Simulation summary

1. AlB₂N₃ (space group I-4m2, #119): LAK unit cell volume 88.44 Å³, number of atoms in the cell 12